SrAg4Bi2 (space group R-3m); r2SCAN; unit cell volume (hexagonal axes) 518.5 Å³; number of formula units Z 3
NiAs-type PtSn; PET-OMat-S (machine-learned potential); unit cell volume 83.20 Å³; number of atoms in the cell 4